Calculated properties

HSE06 gives Sc$_{2}$FeTl$_{4}$Sn$_{2}$ [I4/mmm] (remark: doubtful: it relaxed to a cell whose proportions differ from the given one's by over 8%) an average volume per atom of 25 Å3/atom. r2SCAN predicts that a random substitutional alloy of Sc$_{0.75}$Mn$_{0.25}$S [Fm$\bar{3}$m] has an average volume per atom of 18 Å3/atom. SevenNet-0 (machine-learned potential) gives BaRuF$_{6}$ [R$\bar{3}$m] an average volume per atom of 15 Å3/atom. r2SCAN predicts that La3Cu4Si4 [Immm] has an average volume per atom of 19 Å3/atom. r2SCAN+rVV10 gives Cs3CdI5 [Pnma] an average volume per atom of 48 Å3/atom. r2SCAN+rVV10 predicts that NaHfCl$_{14}$ [P1] has an average volume per atom of 29 Å3/atom. MS1 gives Na$_{2}$H$_{2}$I$_{3}$Br [Fmm2] an average volume per atom of 30 Å3/atom. r2SCAN+rVV10 gives AgAlCr$_{4}$Te$_{8}$ [F$\bar{4}$3m] an average volume per atom of 27 Å3/atom.